First-principles data

Compound & Space group & Method & Remark & Result \\
\hline
TaPb$_{2}$LaO$_{6}$ & C2/m & MACE-MPA-0 (machine-learned potential) & - & unit cell volume (Z = 2) 316.7 Å³; volume per atom 15.83 Å³ \\
MnTaH & Amm2 & GGA-PBE & - & cell volume (Z = 2) 63.87 Å³ \\
SiSe$_{2}$ (silicon diselenide) & I4/mcm & PBEsol+D3(BJ) & doubtful: it relaxed to a cell whose proportions differ from the given one's by over 8% & unit cell volume 324.3 Å³; number of formula units Z 4; volume per atom 27.03 Å³ \\
SnPtCa & P2$_{1}$3 & PET-OMat-S (machine-learned potential) & - & volume of the unit cell (Z = 4) 318.5 Å³ \\
TiCs$_{2}$Br$_{4}$F$_{2}$ & C2/m & r²SCAN+rVV10 & - & unit cell volume (18 atoms) 526.1 Å³; volume per atom 29.23 Å³ \\
GeSbAs$_{2}$ & Cm & r²SCAN & - & cell volume V (8 atoms) 193.4 Å³ \\
WZn$_{3}$LuN$_{5}$ & P2$_{1}$ & r²SCAN & - & unit cell volume (Z = 2) 259.0 Å³ \\
AlCu$_{4}$Ba$_{2}$Si & P$\bar{3}$m1 & r²SCAN & - & volume of the conventional unit cell 176.5 Å³; number of formula units Z 1; volume per atom 22.06 Å³ \\
ZnSrSb$_{2}$ & P4/nmm & r²SCAN+rVV10 & - & unit cell volume 219.5 Å³; number of atoms in the cell 8; volume per atom 27.44 Å³ \\
Pd$_{8}$AsTe$_{2}$ & C2/m & r²SCAN & - & unit-cell volume 370.7 Å³; number of formula units Z 2 \\
InGa2AlN2Sb2 & Pm & GGA-PBEsol & - & cell volume (8 atoms) 158.6 Å³ \\
LaInAl & Immm & r²SCAN & - & volume of the unit cell (12 atoms) 331.2 Å³; volume per atom 27.60 Å³ \\
monoclinic iron germanide & - & r²SCAN & - & unit cell volume (Z = 8) 226.9 Å³ \\
Fe$_{7}$Nb$_{6}$ μ phase & - & GGA-PBEsol & - & unit-cell volume (hexagonal axes, Z = 3) 526.1 Å³ \\
Sr$_{2}$TeCl$_{2}$ & Ibam & PET-MAD-S 1.6+D3(BJ) (machine-learned potential) & - & unit cell volume (20 atoms) 767.4 Å³ \\
NdScO3 & Pnma & HSEsol & - & cell volume V (20 atoms) 252.2 Å³; volume per atom 12.61 Å³ \\